| crystal | space group | system | method | remark | result |
|---|---|---|---|---|---|
| monoclinic ZrO₂ | P2₁/c | substitutional Mg impurity at the Zr site | PBE0 | - | transition level above valence band (0/-2) 1.74 eV |
| ZnHgSeTe | P3m1 | - | PET-OMAD-S (machine-learned potential) | - | volume 28.3 Å³ per atom |
| film of tantalum disulfide (0001) on Bi₂Te₂S(0001) | - | - | r²SCAN+rVV10 | - | shortest distance across 3.46 Å; interface dipole 0.63 eV |
| Ag4GaVO6 | Pmn21 | - | r²SCAN | - | energy of formation -1.18 eV per atom |
| Ba₄AgGe | C2/c | - | r²SCAN | - | density of states within about 0.4 eV of the Fermi level 0.872 states/eV per atom |
| Ba₂ZrTiO₆ | Fm3̄m | substitutional F impurity at the O site | HSE | further charges may be stable | transition level above valence band (+1/0) 3.71 eV; transition level below conduction band (+1/0) 0.16 eV |
| Rb₂Ca₂Si₃O₉ | Pc | - | r²SCAN | - | elastic constant (C11) 123 GPa; elastic constant (C12) 43.8 GPa; elastic constant (C13) 37.5 GPa; elastic constant (C22) 92.4 GPa; elastic constant (C23) 49.7 GPa; elastic constant (C33) 106 GPa |
| ZrAg₅O₃ | P31m | - | PET-OMat-S (machine-learned potential) | without LO-TO splitting | top optical phonon 648 cm⁻¹ |
| RbAgSe₄ | P2₁2₁2₁ | substitutional F impurity at the Se site, site 4a: 0.19 0.86 0.1 | r²SCAN+rVV10 with HSE06 band edges | further charges may be stable | zero phonon line (electron capture at charge 0) 1.05 eV; relaxation energy (electron capture at charge 0) 0.37 eV; mean phonon energy (electron capture at charge 0) 9 meV; classical barrier to nonradiative capture (electron capture at charge 0) 0.31 eV; emission peak if radiative (electron capture at charge 0) 0.68 eV; emission width at 300 K (electron capture at charge 0) 0.33 eV |
| Sr₂RhTaO₆ | I4/m | H in an interstitial position | r²SCAN with HSE06 band edges | - | transition level above valence band (+1/0) 2.45 eV; transition level below conduction band (+1/0) 0.57 eV |
| Co2FeSi | Fm-3m | - | r²SCAN | - | volume 11.0 Å³ per atom |
| Co₂Pd | P3̄m1 | - | r²SCAN | - | quadrupole coupling size (Pd) 69.9 MHz; highest NQR line (Pd) 21.0 MHz |
| SiSe2 | I-42d | +2.4% biaxial strain in the (001) plane | r²SCAN | - | lowest optical phonon at the zone centre (negative if imaginary) 69.72 cm⁻¹; mean lattice thermal conductivity at 300 K 6.957 W/(m K); lattice thermal conductivity across the c axis at 300 K 6.700 W/(m K); lattice thermal conductivity along the c axis at 300 K 7.470 W/(m K); mean lattice thermal conductivity at 300 K with a single isotope of each element 7.292 W/(m K) |
| Mg₂Ir₃Zn | P6₃/mmc | - | r²SCAN | - | resistivity times mean free path along worst axis 43.7 ×10⁻¹⁶ Ω m² |
| La₆Au₂CO | P2₁/c | - | r²SCAN | - | mean Bader charge (La) 1.32 e; mean Bader charge (Au) -2.21 e; mean Bader charge (C) -2.04 e; mean Bader charge (O) -1.46 e |
| Y₄Rh₃Pt | P4/mmm | neutral Rh vacancy defect (site 3 of 3), 32 atoms/cell | BEEF-vdW | - | density of states within about 0.4 eV of the Fermi level 0.521 states/eV per atom |
| double perovskite Ba₂HoRuO₆ | - | - | r²SCAN | - | distance to the next valence band of its spin 0.28 eV |
| Y₅IrS₄ | I4/mmm | - | r²SCAN | - | wavelength (dip in reflectance) 550 nm; reflectance (dip in reflectance) 24 % |
| Mg₆Pd₂Au | P3̄m1 | - | r²SCAN | - | energy of formation -0.47 eV per atom |
| TiV2Au | Ama2 | - | r²SCAN | - | calculated band gap 0.00 eV |
| chalcopyrite MgSnAs₂ | - | (101) facet, a half-occupied layer of As termination above Mg, As and Sn, from the bulk band edges | HSE | - | surface ionization energy 4.92 eV |
| ScHfIr₂ | I4/mmm | - | PET-OMat-S (machine-learned potential) | - | lowest optical phonon at the zone centre (negative if imaginary) 99.22 cm⁻¹ |
| Ca₃MgTe₄ | Cmmm | - | r²SCAN+rVV10 | - | volume 30.5 Å³ per atom |
| tetragonal LaOF | P4/nmm | (100) surface, ending in half a plane of LaOF over LaOF | r²SCAN | - | surface energy 0.84 J/m² |